First-principles data

PET-OMat-S (machine-learned potential) run on monoclinic Ga2Al4AsP2Sb3 in Pm, #6 finished: volume of the unit cell (12 atoms) = 309.0 Å³, volume per atom = 25.75 Å³
r2SCAN meta-GGA run on trigonal Ti2Co3Zn in P-3m1, #164 finished: conventional cell volume = 146.8 Å³, number of atoms in the cell = 12
r2SCAN meta-GGA run on tetragonal FeNi2Ir in P4/mmm, #123 finished: unit cell volume = 47.96 Å³, number of formula units Z = 1, volume per atom = 11.99 Å³
DFT (PBEsol) run on orthorhombic Ni3Sn in Pmmn, #59 finished: unit cell volume (8 atoms) = 99.37 Å³, volume per atom = 12.42 Å³
r2SCAN meta-GGA run on tetragonal In3B2Sb5 in I-4m2, #119 finished: volume of the conventional unit cell (Z = 2) = 552.4 Å³
r2SCAN meta-GGA run on orthorhombic Cs3ErAs2 in Ibam, #72 finished: volume of the unit cell = 1034 Å³, number of atoms in the cell = 24
r2SCAN meta-GGA run on tetragonal Pd8SiGe3 in I4mm, #107 finished: unit cell volume = 366.2 Å³, number of formula units Z = 2
r2SCAN+rVV10 run on trigonal La4Ir2I3 in P-3m1, #164 finished: volume of the unit cell = 298.0 Å³, number of formula units Z = 1
DFT (PBEsol) run on W3CrO12 in Pmm2 finished: unit cell volume (16 atoms) = 215.6 Å³
DFT (PBEsol) run on orthorhombic WVO4 in Pmn2_1, #31 (remark: doubtful) finished: cell volume (Z = 2) = 124.6 Å³
r2SCAN meta-GGA run on trigonal V6Cd3C4 in P-31m, #162 finished: unit cell volume (26 atoms) = 324.5 Å³, volume per atom = 12.48 Å³
r2SCAN meta-GGA run on Ga4Sn2TeS in I-4 finished: volume of the conventional unit cell = 438.4 Å³, number of formula units Z = 2
r2SCAN meta-GGA run on hexagonal Mo6As5P in P-62m, #189 finished: unit cell volume (12 atoms) = 190.3 Å³
r2SCAN+rVV10 run on tetragonal La5GeBi4 in I4/m, #87 finished: conventional cell volume (20 atoms) = 702.0 Å³
r2SCAN meta-GGA run on orthorhombic Sc7Au2Se2 in Imm2, #44 finished: volume of the unit cell = 468.2 Å³, number of formula units Z = 2
r2SCAN meta-GGA run on tetragonal ordered Mg0.5Hg0.5S in P-4m2, #115 finished: unit cell volume = 97.00 Å³, number of atoms in the cell = 4
DFT-LDA run on rhombohedral CsLi2BiBr6 in R-3, #148 finished: unit cell volume (hexagonal axes) = 1012 Å³, number of formula units Z = 3
r2SCAN+D3(BJ) run on trigonal Sn3S3Se2Te in P3m1, #156 finished: conventional cell volume (9 atoms) = 229.8 Å³, volume per atom = 25.53 Å³
r2SCAN meta-GGA run on tetragonal Y15C19 in P4/mnc, #128 finished: unit cell volume (Z = 2) = 1035 Å³, volume per atom = 15.22 Å³
r2SCAN meta-GGA run on monoclinic RbNi3As2 in C2/m, #12 finished: unit cell volume (24 atoms) = 445.9 Å³, volume per atom = 18.58 Å³
r2SCAN meta-GGA run on Ba2Sb2O7 in Imma finished: volume of the unit cell = 652.2 Å³, number of atoms in the cell = 44
MACE-MPA-0 (machine-learned potential) run on trigonal Ca3Au2Hg2Sb4 in P-3m1, #164 finished: volume of the conventional unit cell (Z = 1) = 303.7 Å³, volume per atom = 27.61 Å³
r2SCAN meta-GGA run on tetragonal Nb2VIr in P4_2/mmc, #131 finished: volume of the conventional unit cell = 128.0 Å³, number of atoms in the cell = 8
HSE06 hybrid DFT run on monoclinic Ba15AgW7ReO40 in Cm, #8 finished: unit cell volume = 1957 Å³, number of atoms in the cell = 128